First-principles data

Within r²SCAN+rVV10, the (20-1) surface plane of Ga<sub>2</sub>Te<sub>5</sub> (digallium pentatelluride) [C2/m] is found to have a surface ionisation energy of 5.07 eV. Within r²SCAN+rVV10, the (10-14) surface of CdS [R3m] (ending in S over Cd, from the bulk band edges) is found to have a surface ionisation energy of 5.98 eV. In experiments on CdS (phase not stated), the surface ionisation energy is 7.26 eV (photothreshold). The (211) surface plane of RbAu (rubidium auride) [Pm-3m] (RbAu-terminated, with RbAu beneath, from the bulk band edges) was studied in DFT-HSE06, where its surface ionisation energy equals 2.95 eV. The (11-20) surface of MgPbSnSe3 [P3m1] (4.1 Å film) was studied in DFT-PBEsol, where its surface ionisation energy equals 5.13 eV. Within DFT-r2SCAN, the (311) surface plane of LaOS [Cmce] (O<sub>2</sub>S-terminated, with La<sub>4</sub>S<sub>2</sub> beneath, from the bulk band edges) is found to have a surface ionisation energy of 4.41 eV. The (011) surface of GaPO4 [C2221] (ending in 2 O over O, from the bulk band edges) was studied in DFT-HSE06, where its surface ionisation energy equals 10.36 eV. Within PBEsol+D3(BJ)+SOC, a 2D sheet of Te<sub>2</sub>Se [P6<sub>3</sub>mc] (2 layers) (remark: doubtful) is found to have a surface ionisation energy of 5.65 eV. Within r²SCAN+U, the (101) surface plane of Mg<sub>4</sub>NiO<sub>5</sub> [C2/m] (Mg<sub>4</sub>NiO<sub>5</sub>-terminated, with Mg<sub>4</sub>NiO<sub>5</sub> beneath, from the bulk band edges) is found to have a surface ionisation energy of 4.98 eV. The (001) surface plane of CsBa<sub>2</sub>Cr<sub>2</sub>F<sub>11</sub> [I4/mmm] (CsF-terminated, with Cr beneath, from the bulk band edges) was studied in DFT-HSE06, where its surface ionisation energy equals 6.93 eV. The (010) surface of Na3AlP2 [Ibam] (ending in Na over P, from the bulk band edges) was studied in DFT-HSE06, where its surface ionisation energy equals 3.10 eV. Within DFT-r2SCAN, the (201) surface plane of monoclinic Cu<sub>2</sub>SiS<sub>3</sub> (terminated by Cu (out of CuS), with S (out of SiS), Cu, CuS and SiS beneath, from the bulk band edges) is found to have a surface ionisation energy of 4.96 eV. The (130) surface of Ca2BiVO6 [Cmc21] was studied in DFT-r2SCAN, where its surface ionisation energy equals 5.12 eV. Within DFT-HSE06, the (010) surface plane of Li<sub>2</sub>MgBr<sub>4</sub> [Cmmm] (terminated by a half-occupied layer of MgBr<sub>2</sub>, with Br beneath, from the bulk band edges) is found to have a surface ionisation energy of 7.72 eV. Within DFT-r2SCAN, the (100) surface plane of K<sub>3</sub>Ho(PO<sub>4</sub>)<sub>2</sub> [P2<sub>1</sub>/m] (terminated by a half-occupied layer of K, with O beneath, from the bulk band edges) (remark: 4f levels left out) is found to have a surface ionisation energy of 4.56 eV. The (100) surface plane of In<sub>4</sub>GaAs<sub>2</sub>Sb<sub>3</sub> [I-4m2] (6.7 Å film) was studied in AM05, where its surface ionisation energy equals 4.38 eV. Within r²SCAN+D3(BJ), a 2D sheet of Mn<sub>2</sub>CoO<sub>6</sub> [P-31m] (2 layers) is found to have a surface ionisation energy of 8.40 eV. The (01-12) surface of Mg3ZnO4 [R-3m] (ending in half a plane of O over half a plane of Mg, half a plane of O and MgZn, from the bulk band edges) was studied in DFT-HSE06, where its surface ionisation energy equals 8.11 eV. The (001) surface plane of C<sub>6</sub>H<sub>4</sub>Cl<sub>2</sub>CuN<sub>2</sub>S [P2<sub>1</sub>/m] (terminated by 2 H, with a half-occupied layer of C and C<sub>2</sub>H<sub>2</sub> beneath, from the bulk band edges) was studied in DFT-HSE06, where its surface ionisation energy equals 5.68 eV. The (100) surface plane of TaWO<sub>4</sub> [Pmn2<sub>1</sub>] (5.5 Å film) was studied in DFT-PBEsol, where its surface ionisation energy equals 4.30 eV. A (100) slab of MnGe<sub>4</sub>Se<sub>5</sub> (about 9 Å thick) was studied in DFT-r2SCAN, where its ionisation energy equals 4.27 eV. The (110) surface plane of RbKBrI [P4/mmm] (3.5 Å film) was studied in DFT-r2SCAN, where its surface ionisation energy equals 5.89 eV. Within vdW-DF-cx, the (001) surface plane of IrBiO<sub>4</sub> [P2<sub>1</sub>/c] (3.7 Å film) is found to have a surface ionisation energy of 5.25 eV. The (0001) surface plane of Li<sub>4</sub>CaAs<sub>2</sub> [R-3m] was studied in r²SCAN+rVV10, where its surface ionisation energy equals 3.24 eV. Within DFT-PBEsol, the (11-20) surface plane of Zn<sub>4</sub>SSe<sub>3</sub> [P3m1] (5.9 Å film) is found to have a surface ionisation energy of 5.99 eV. The (010) surface plane of RbHS (rubidium hydrosulfide) [P2<sub>1</sub>/m] (20.2 Å film) was studied in DFT-PBEsol, where its surface ionisation energy equals 4.72 eV. The (10-14) surface plane of CsLaSe<sub>2</sub> [R-3m] was studied in DFT-r2SCAN, where its surface ionisation energy equals 4.53 eV. Within DFT-r2SCAN, the (110) surface of BaC3P3O9NH10 [P-1] is found to have a surface ionisation energy of 6.56 eV. The (11-20) surface plane of Cd<sub>3</sub>Te<sub>2</sub>Se [P3m1] was studied in r²SCAN+rVV10, where its surface ionisation energy equals 5.63 eV. The (001) surface plane of BiGaO<sub>3</sub> [P2<sub>1</sub>/c] (15.1 Å film) was studied in DFT-r2SCAN, where its surface ionisation energy equals 5.94 eV. Within DFT-r2SCAN, the (01-12) surface plane of BaGa<sub>2</sub>O(BO<sub>3</sub>)<sub>2</sub> [R32] (terminated by O (out of OB), with B (out of OB) and O beneath, from the bulk band edges) is found to have a surface ionisation energy of 7.96 eV. A neutral Hg vacancy in a sheet of HgSe (mercury selenide) (32-atom cell) was studied in r²SCAN+rVV10, where its ionisation energy equals 5.57 eV. Within r²SCAN+rVV10, the (0001) surface plane of K<sub>3</sub>P (potassium phosphide) [P6<sub>3</sub>/mmc] (K-terminated, with KP beneath, from the bulk band edges) is found to have a surface ionisation energy of 2.16 eV.